formula; space group; theory; remark; result; lab value
hexagonal NbB2; -; PBEsol+DMFT; -; Sommerfeld coefficient γ 2.613 mJ/(mol K²); Sommerfeld coefficient = 2.361 mJ/(mol K²)
HfSi; Fm-3m; DFT-PBEsol; -; "average linear thermal expansion coefficient at 300 K 7.028 10⁻⁶/K; Grüneisen parameter at 300 K 1.349; heat capacity at 300 K under constant pressure 45.10 J/(mol K); S at 298.15 K 58.30 J/(mol K)"; -
cobalt chromium germanide (Co2CrGe); P4/mmm, tetragonal; DFT-r2SCAN; -; "energy above hull (E_hull) 86 meV per atom; cohesive energy Ec 4.22 eV per atom; electronic density of states at the Fermi level N(EF) 0.31 per eV per atom; bare electronic specific heat coefficient γ 2.92 mJ/(mol K²); theoretical density 8.71 g cm⁻³"; -
Cu5Sn4 (Sn → In substitution at 1 of 12 Sn sites); -; DFT-r2SCAN; -; "(V_compound − V_elements)/V_elements -6.14 %; heat of formation -0.0349 eV/atom; energy relative to competing phases 0.0120 eV/atom"; -
Hf2Nb2C3N; Pmmm, orthorhombic; DFT-r2SCAN; -; "lowest ω_opt(Γ) (< 0 if imaginary) 125.6 cm⁻¹; average linear thermal expansion coefficient at 300 K 5.947 10⁻⁶/K; Grüneisen parameter at 300 K 1.834; heat capacity at 300 K under constant pressure 153.76 J/(mol K); S at 298.15 K 158.80 J/(mol K)"; -
CuAl3As2Se2; P-4m2; DFT-r2SCAN; -; "constant-volume heat capacity at 50 K 49.6 J/(mol K); constant-volume heat capacity at 100 K 104.8 J/(mol K); constant-volume heat capacity at 200 K 160.0 J/(mol K); constant-volume heat capacity at 298 K 179.2 J/(mol K); constant-volume heat capacity at 600 K 194.4 J/(mol K); constant-volume heat capacity at 1000 K 197.6 J/(mol K)"; -
Fe-Co compound FeCo6; R-3, rhombohedral; r2SCAN, harmonic, at constant volume; -; CV(298 K) from r2SCAN harmonic phonons 160.3 J/(mol K); -
Hf3Pd12In; P4/mmm; DFT-r2SCAN; -; "energy above hull (E_hull) 0.0 meV per atom; cohesive energy Ec 5.23 eV per atom; electronic density of states at the Fermi level N(EF) 0.13 per eV per atom; bare electronic specific heat coefficient γ 5.0 mJ/(mol K²); theoretical density 12.64 g cm⁻³; formation energy with SOC -0.809 eV per atom"; -
Li4(BH4)(NH2)3; I213; DFT-r2SCAN; -; "constant-volume heat capacity at 50 K 22 J/(mol K); constant-volume heat capacity at 100 K 77 J/(mol K); constant-volume heat capacity at 200 K 176 J/(mol K); constant-volume heat capacity at 298 K 232 J/(mol K); constant-volume heat capacity at 600 K 311 J/(mol K); constant-volume heat capacity at 1000 K 362 J/(mol K)"; -
La-Co-Al compound La3Co7Al2; R-3m, rhombohedral; DFT-r2SCAN; -; "energy above hull (E_hull) 137 meV per atom; cohesive energy Ec 4.42 eV per atom; electronic density of states at the Fermi level N(EF) 0.54 per eV per atom; bare electronic specific heat coefficient γ 15.4 mJ/(mol K²); theoretical density 7.49 g cm⁻³"; -
glassy PbO-WO3-TeO2 (molar ratio 46:40:14); -; r2SCAN+rVV10; "a learned potential made the glass; the cells have voids"; "S_vib at T = 300 K 3.32 k_B per atom; energy of zero-point motion 61.2 meV per atom"; -
Ca-Zn-Al-Sn compound Ca3ZnAl3Sn2; P-62m, hexagonal; DFT-r2SCAN; -; "energy above hull (E_hull) 50 meV per atom; cohesive energy Ec 3.24 eV per atom; electronic density of states at the Fermi level N(EF) 0.35 per eV per atom; bare electronic specific heat coefficient γ 7.29 mJ/(mol K²); theoretical density 4.00 g cm⁻³; formation energy with SOC -0.458 eV per atom"; -